Computed values

Task: estimate the r2SCAN meta-GGA result for tetragonal CuPdLaGe2 [I-4m2].
Answer: square root of the mean-square Fermi velocity 0.77 ×10⁶ m/s, electron–phonon coupling-weighted log-average phonon energy ħω_log 12 meV, coupling-weighted RMS phonon energy 15 meV, λ⟨ω²⟩ 88 meV², median phonon energy weighted by α²F(ω)/ω 12 meV and ħω_max 28 meV